crystal & symmetry & theory & result \\
\hline
intermetallic Pt$_4$In & Imma & r²SCAN & unit cell volume 326.1 Å³; number of atoms in the cell 20; volume per atom 16.30 Å³ \\
Sr$_2$Ir$_2$GaGe (strontium iridium gallium germanide) & P4mm & optB88-vdW & cell volume 141.5 Å³; number of formula units Z 1 \\
intermetallic LuSc$_2$WRu$_4$ & Fd-3m & r²SCAN & volume of the conventional unit cell (Z = 16) 2088 Å³ \\
InMoN$_2$ (indium molybdenum nitride) & P3m1 & r²SCAN & cell volume 262.4 Å³; number of atoms in the cell 20; volume per atom 13.12 Å³ \\
SrBi$_2$TiO$_6$ (strontium bismuth titanium oxide) & R3 & SCAN & conventional cell volume (hexagonal axes) 443.5 Å³; number of atoms in the cell 30; volume per atom 14.78 Å³ \\
NaYS$_2$ (sodium yttrium sulfide) & R-3m & LDA & volume of the conventional unit cell (hexagonal axes, Z = 3) 254.4 Å³ \\
Ti2CoPd2Si4 & P-3m1 & r²SCAN & unit-cell volume 138.7 Å³; number of atoms in the cell 9 \\
SiC & P6$_3$/mmc & PBEsol & cell volume V 33.58 Å³; number of formula units Z 2 \\
CaZn$_2$PBi & Pmmm & PBE & conventional cell volume 121.2 Å³; number of formula units Z 1 \\
InSiSe$_3$ & P2$_1$/c & r²SCAN+rVV10 & cell volume (20 atoms) 504.2 Å³ \\
intermetallic Pt$_4$Cu$_2$InGa & I4/mmm & WC & unit cell volume 234.4 Å³; number of atoms in the cell 16 \\
CaPdCuP2 & I-4m2 & WC & unit cell volume (Z = 2) 158.5 Å³ \\